Computed values

| formula | functional | result |
|---|---|---|
| 2D heterostructure SiH/Sb2Te3 | r²SCAN+rVV10 with HSE06 band edges | E_c(SiH) - E_c(Sb2Te3) 1.80 eV |
| 2D heterostructure MgCl2/WTeS | r²SCAN+rVV10 with HSE06 band edges | E_c(MgCl2) - E_c(WTeS) 2.63 eV |